First-principles data

With PBEsol, we obtain for Ba₂Rh₂Zn [R3̄m] (+0.8% (101̄0) biaxial strain) an ε⊥ (normal to the (101̄0) plane) of -0.243 %.